{"formula": "Ba2ScCl7", "sg": "P21", "xc": "r²SCAN", "conventional cell volume (Z = 4) [Å³]": 1157}
{"formula": "Sr2Pd2SiGe5", "sg": "Amm2", "xc": "GGA-PBEsol", "cell volume (20 atoms) [Å³]": 397.3}
{"formula": "Rh2PdAuNi4Ge4", "sg": "I4mm", "xc": "SOGGA", "conventional cell volume (Z = 2) [Å³]": 314.7, "volume per atom [Å³]": 13.11}
{"formula": "cubic perovskite BaMoO3", "sg": "Pm-3m", "xc": "PET-OMat-S (machine-learned potential)", "cell volume V (Z = 1) [Å³]": 70.76}